zincochromite (zinc chromite) by PBE0 => volume of the unit cell (56 atoms) 575.7 Å³, volume per atom 10.28 Å³
TiPd2PtSi4 in No. 6 by PBE => volume of the unit cell 121.9 Å³, number of formula units Z 1
Au2CuRuLa4 in No. 25 by HSE06 => volume of the unit cell (8 atoms) 211.9 Å³
TaCoZn3N4 in No. 6 by r2SCAN => volume of the unit cell 1032 Å³, number of formula units Z 8, volume per atom 14.33 Å³
AuYSb in No. 194 by r2SCAN => volume of the unit cell (Z = 4) 309.7 Å³
alpha-sodium manganese(III) oxide in No. 12 by PBE+U => volume of the unit cell (Z = 2) 91.04 Å³
Sn3RhRu2Pa3 in No. 189 by r2SCAN => volume of the unit cell 188.8 Å³, number of formula units Z 1
Cs4H4Te2O10·10H2O in No. 2 by r2SCAN => volume of the unit cell 565.5 Å³, number of formula units Z 1
vanadium(II) oxide in No. 12 by r2SCAN+U => volume of the unit cell 120.1 Å³, number of formula units Z 6, volume per atom 10.01 Å³
MoRb3F7 in No. 8 by r2SCAN+U => volume of the unit cell 401.7 Å³, number of atoms in the cell 22, volume per atom 18.26 Å³
AlNiPdHf in No. 164 by LDA => volume of the unit cell 119.3 Å³, number of atoms in the cell 8
Bi3O4 in No. 2 by r2SCAN+rVV10 => volume of the unit cell (28 atoms) 484.4 Å³
Zn2SrSb2 in No. 164 by r2SCAN => volume of the unit cell 136.1 Å³, number of formula units Z 1, volume per atom 27.22 Å³
CaGe2S3 in No. 164 by r2SCAN+SOC => volume of the unit cell (6 atoms) 126.7 Å³
C12H8N2O4 in No. 2 by r2SCAN+D3(BJ) => volume of the unit cell (26 atoms) 238.8 Å³
Ti2SF in No. 187 by PBE => volume of the unit cell 62.80 Å³, number of formula units Z 1
Hg5S4Se in No. 160 by LDA => volume of the unit cell (hexagonal axes) 763.1 Å³, number of formula units Z 3
MnZr3O in No. 221 by PBEsol => volume of the unit cell (Z = 1) 83.99 Å³
SnZn4S6 in No. 21 by HSEsol => volume of the unit cell 460.5 Å³, number of atoms in the cell 22
elpasolite AlLiK2H6 by r2SCAN+D3(BJ)-ATM => volume of the unit cell 459.5 Å³, number of formula units Z 4, volume per atom 11.49 Å³
Bi3Y6TeSe2 in No. 12 by PET-OMat-S (machine-learned potential) => volume of the unit cell 690.0 Å³, number of formula units Z 2
SrBaLi8B4O12 in No. 65 by PBE => volume of the unit cell 592.5 Å³, number of formula units Z 2
Mo2TiInO6 in No. 38 by r2SCAN0 => volume of the unit cell 287.0 Å³, number of formula units Z 2
ZnNd2BaS5 in No. 140 by r2SCAN => volume of the unit cell 849.6 Å³, number of formula units Z 4, volume per atom 23.60 Å³
In3Hg2TaSe2 in No. 187 by r2SCAN+rVV10 => volume of the unit cell 193.3 Å³, number of atoms in the cell 8, volume per atom 24.16 Å³
WUO5 in No. 54 by r2SCAN => volume of the unit cell 396.2 Å³, number of formula units Z 4, volume per atom 14.15 Å³
Au7PtTi in No. 44 by PBEsol => volume of the unit cell 299.3 Å³, number of atoms in the cell 18
ZnCuAuPd in No. 47 by LDA => volume of the unit cell (4 atoms) 54.10 Å³
Fe2Pt3CoNi2 in Pmm2 by PBEsol => volume of the unit cell (Z = 1) 100.5 Å³, volume per atom 12.57 Å³
germanium in No. 206 by PBE => volume of the unit cell (16 atoms) 351.1 Å³
Cu6TaNbS8 in P-4m2 by r2SCAN => volume of the unit cell 330.7 Å³, number of formula units Z 1, volume per atom 20.67 Å³
TiPbO4 in No. 61 by r2SCAN+rVV10 => volume of the unit cell 549.1 Å³, number of atoms in the cell 48